When Y₂MgCo₂ in No. 71 is calculated with r2SCAN, the largest sphere-integrated spin magnetic moment is 1.29 μ_B.

When Ge₃Sb₂O₉ in No. 176 is calculated with r2SCAN+rVV10, the band gap pressure coefficient is -27.6 meV/GPa, the calculated band gap volume deformation potential is 1.21 eV, the calculated volume deformation potential of the minimum direct band gap is 0.84 eV and the bulk modulus B is 43.7 GPa.

We ran r2SCAN on chalcopyrite zinc tin nitride in No. 122 and found that its ab-plane effective electron mass is 0.064 m_0 and its electron effective mass along c is 0.067 m_0.

We ran SG4 on PdAu8 in I4/mmm and found that its volume per atom is 16.6 A^3/atom.